CrSmO3 in Pnma / DFT-PBEsol / conventional cell volume: 220.4 Å³ / number of formula units Z: 4 / volume per atom: 11.02 Å³
Mo2C in P-31m / DFT-r2SCAN / conventional cell volume (Z = 3): 112.0 Å³
Lu2YLa3O9 in P3m1 / DFT-PBEsol / conventional cell volume (Z = 1): 215.6 Å³
tetragonal MoO2 / DFT-PBE / conventional cell volume: 69.66 Å³ / number of atoms in the cell: 6
SnAu3Sr2 in R-3m / DFT-PBEsol / conventional cell volume (hexagonal axes): 420.3 Å³ / number of atoms in the cell: 18
ScYO3 in P63/mmc / DFT-PBE / conventional cell volume: 137.7 Å³ / number of formula units Z: 2
GaCu2TiLa in I-4m2 / DFT-HSE06 / conventional cell volume (10 atoms): 189.5 Å³
VY3O6 in R-3 / r2SCAN+U+rVV10 / conventional cell volume (hexagonal axes): 809.4 Å³ / number of formula units Z: 6